Calculated properties

| crystal | space group | case | functional | remark | result | observed |
|---|---|---|---|---|---|---|
| Mg3CdO4 | Pm-3m, No. 221 | - | DFT-r2SCAN | - | calculated density 4.89 g/cm³; energy relative to competing phases 137 meV atom⁻¹; energy of cohesion 4.60 eV/atom | - |
| Sr2Ni | C2/m, No. 12 | - | r2SCAN+rVV10 | - | calculated density 3.54 g/cm³; energy relative to competing phases 34 meV atom⁻¹; energy of cohesion 2.91 eV/atom; Fermi-level density of states 0.57 per eV per atom | - |
| Mn0.375Zr0.625O2 | P21/c, No. 14 | statistically disordered mixed crystal | DFT-r2SCAN | The cell didn't keep the structure that is given, since its atoms lie 0.29 Å (rms) from their sites, so its values are those of a distorted form | calculated density 5.57 g/cm³ | - |
| Ba(BF4)2 | C2/m, No. 12 | - | DFT-r2SCAN | - | calculated density 3.73 g/cm³; energy relative to competing phases -87 meV atom⁻¹; energy of cohesion 5.45 eV/atom | - |
| CaLa2ZrO6 | R3, No. 146 | - | DFT-HSE06 | - | calculated density 5.578 g/cm³; nearest-neighbor distance averaged over all atoms 2.179 Å; a-axis length 5.915 Å; lattice constant c 14.89 Å; average distance from the La site to its 6 nearest neighbors 2.459 Å | - |
| ZB InAs | - | - | r2SCAN+rVV10 | - | calculated density 5.60 g/cm³; energy relative to competing phases -274 meV atom⁻¹; energy of cohesion 3.21 eV/atom | density = 5.67 g/cm³ (cubic, 298 K), cohesive energy = 3.1 eV per atom (298 K) |
| InSbS3 | P21/m | - | r2SCAN+rVV10 | - | calculated density 4.60 g/cm³; energy relative to competing phases 43 meV atom⁻¹; energy of cohesion 3.45 eV/atom | - |
| Ba2NiPt4Sb3 | P-4m2 | - | DFT-r2SCAN | - | calculated density 10.6 g/cm³ | - |